{"formula": "Al2Ga2In3P7", "sg": "I-4m2", "xc": "GFN1-xTB (tight binding)", "unit cell volume (28 atoms) [Å³]": 660.5}
{"formula": "AlGeTe3", "sg": "P-31m", "xc": "r2SCAN+rVV10", "unit cell volume (Z = 2) [Å³]": 298.5, "volume per atom [Å³]": 29.85}
{"formula": "GaInN2", "sg": "Pmc21", "xc": "DFT-PBE", "unit cell volume (8 atoms) [Å³]": 109.8}
{"formula": "Br3Cr7Se9", "sg": "P1", "xc": "DFT-r2SCAN", "unit cell volume [Å³]": 423.9, "number of atoms in the cell": 19}
{"formula": "MoN2Sn", "sg": "Ima2", "xc": "r2SCAN+rVV10", "unit cell volume [Å³]": 447.0, "number of atoms in the cell": 32}
{"formula": "Br2GeLa2", "sg": "P-3m1", "xc": "HSE06+D3", "unit cell volume [Å³]": 169.9, "number of formula units Z": 1, "volume per atom [Å³]": 33.98}
{"formula": "O3W", "sg": "Pm-3m", "xc": "DFT-r2SCAN", "unit cell volume (Z = 1) [Å³]": 55.21, "volume per atom [Å³]": 13.80}
{"formula": "BiGa2Sb", "sg": "Pmm2", "xc": "DFT-PBEsol", "unit cell volume (16 atoms) [Å³]": 481.8, "volume per atom [Å³]": 30.11}
{"formula": "CdZnW2O8", "sg": "P2", "xc": "PET-MAD-S 1.6 (machine-learned potential)", "unit cell volume [Å³]": 141.0, "number of atoms in the cell": 12}
{"formula": "FeGeMn4", "sg": "Cmmm", "xc": "MACE-MPA-0 (machine-learned potential)", "unit cell volume [Å³]": 136.9, "number of formula units Z": 2}
{"formula": "Al3As2BP2", "sg": "Fmm2", "xc": "HISS", "unit cell volume (32 atoms) [Å³]": 604.6}
{"formula": "BeHgPb2S4", "sg": "P-42m", "xc": "DFT-PBEsol", "unit cell volume (8 atoms) [Å³]": 205.8}
{"formula": "Ag3Ca4Ni", "sg": "Pmm2", "xc": "DFT-PBEsol", "unit cell volume (Z = 1) [Å³]": 197.0, "volume per atom [Å³]": 24.63}
{"formula": "Co2GaGe", "sg": "P21", "xc": "DFT-r2SCAN", "unit cell volume (8 atoms) [Å³]": 97.04, "volume per atom [Å³]": 12.13}
{"formula": "NiSr2Zn3", "sg": "Pmm2", "xc": "DFT-r2SCAN", "unit cell volume [Å³]": 142.8, "number of formula units Z": 1}
{"formula": "Bi8CuO28Si7", "sg": "P1", "xc": "r2SCANh", "unit cell volume [Å³]": 595.8, "number of atoms in the cell": 44}
{"formula": "CoIr3Si4", "sg": "Pm", "xc": "MACE-MPA-0 (machine-learned potential)", "unit cell volume (8 atoms) [Å³]": 110.3}
{"formula": "SiV3", "sg": "Pm-3m", "xc": "AM05", "unit cell volume [Å³]": 50.96, "number of formula units Z": 1}
{"formula": "RhSn2", "sg": "Fm-3m", "xc": "DFT-r2SCAN", "unit cell volume [Å³]": 256.3, "number of atoms in the cell": 12}
{"formula": "Ba2CaTaSe6", "sg": "C2/m", "xc": "OFR2", "unit cell volume [Å³]": 562.9, "number of formula units Z": 2, "volume per atom [Å³]": 28.14}
{"formula": "TlGe3TeI5", "sg": "P21/m", "xc": "optB86b-vdW", "unit cell volume [Å³]": 707.4, "number of atoms in the cell": 20}
{"formula": "CaAl2As2", "sg": "R-3m", "xc": "PET-OMAD-S (machine-learned potential)", "unit cell volume (hexagonal axes) [Å³]": 343.5, "number of atoms in the cell": 15}
{"formula": "AlN2Sc", "sg": "P4/mmm", "xc": "DFT-PBEsol", "unit cell volume [Å³]": 39.79, "number of formula units Z": 1, "volume per atom [Å³]": 9.948}
{"formula": "Hg2Se7Zn5", "sg": "R3m", "xc": "DFT-PBEsol", "unit cell volume (hexagonal axes, Z = 3) [Å³]": 1015, "volume per atom [Å³]": 24.17}
{"formula": "CaIrO3", "sg": "P6322", "xc": "MACE-MPA-0 (machine-learned potential)", "unit cell volume [Å³]": 135.4, "number of formula units Z": 2}
{"formula": "GaAl5N6", "sg": "R32", "xc": "DFT-PBE", "unit cell volume (hexagonal axes, Z = 3) [Å³]": 367.7}
{"formula": "CsH2KPd", "sg": "R3m", "xc": "DFT-r2SCAN", "unit cell volume (hexagonal axes, 15 atoms) [Å³]": 440.2, "volume per atom [Å³]": 29.34}
{"formula": "Ti2Co2GeSb", "sg": "I-42d", "xc": "DFT-PBE", "unit cell volume (24 atoms) [Å³]": 387.8, "volume per atom [Å³]": 16.16}
{"formula": "HgMg3TeSe3", "sg": "R3m", "xc": "MS0", "unit cell volume (hexagonal axes) [Å³]": 688.1, "number of formula units Z": 3}
{"formula": "As5Ga5InP", "sg": "Cm", "xc": "DFT-r2SCAN", "unit cell volume [Å³]": 557.3, "number of atoms in the cell": 24}
{"formula": "Ag14O37Sb12", "sg": "R3", "xc": "DFT-r2SCAN", "unit cell volume (hexagonal axes, Z = 3) [Å³]": 2525, "volume per atom [Å³]": 13.36}
{"formula": "AgCa2CuLa2O8", "sg": "Amm2", "xc": "DFT-PBEsol", "unit cell volume (Z = 2) [Å³]": 365.9, "volume per atom [Å³]": 13.07}